First-principles data

* CuTiCl6 [P-421m]: r2SCAN+U volume of the conventional unit cell (16 atoms) 474.4 Å³
* AlB3N2P2 [Imm2]: GGA-PBE volume of the conventional unit cell 230.2 Å³, number of formula units Z 2
* La3RhIn3Ge2 [P-62m]: r²SCAN volume of the conventional unit cell 221.6 Å³, number of atoms in the cell 9
* Ni3Pd13 [Amm2]: r²SCAN volume of the conventional unit cell 458.9 Å³, number of formula units Z 2
* Pb5C3Ge2 [P3m1]: rev-vdW-DF2 volume of the conventional unit cell (10 atoms) 245.7 Å³
* Ba2BiNbO6 [C2/m]: MACE-MPA-0+D3(BJ) (machine-learned potential) volume of the conventional unit cell 322.4 Å³, number of formula units Z 2
* CS2 [Cmce]: BEEF-vdW volume of the conventional unit cell (12 atoms) 378.9 Å³
* Ti3Nb2In [P4/mmm]: r²SCAN volume of the conventional unit cell (Z = 1) 109.8 Å³
* MnSi2 [P6422]: HSE (remark: doubtful: the run may have ended in a false, metastable or unconverged electronic or spin state) volume of the conventional unit cell 102.7 Å³, number of formula units Z 3
* ordered As2Se0.5S0.5 [Pc]: vdW-DF-cx volume of the conventional unit cell (12 atoms) 268.9 Å³
* BaCaLa [P4/nmm]: PET-OMat-S (machine-learned potential) volume of the conventional unit cell (Z = 2) 279.9 Å³
* CaScB4 [P6/mmm]: r²SCAN volume of the conventional unit cell 66.47 Å³, number of atoms in the cell 6, volume per atom 11.08 Å³
* HgSbP [I212121]: r²SCAN volume of the conventional unit cell 323.5 Å³, number of atoms in the cell 12
* CaY3BiSi3O13 [P-3]: r²SCAN volume of the conventional unit cell (Z = 2) 523.3 Å³
* NiPdAuZn [F-43m]: r²SCAN volume of the conventional unit cell 223.4 Å³, number of formula units Z 4
* CsCl-type AgLa [Pm-3m]: GGA-PBEsol volume of the conventional unit cell 52.83 Å³, number of atoms in the cell 2, volume per atom 26.41 Å³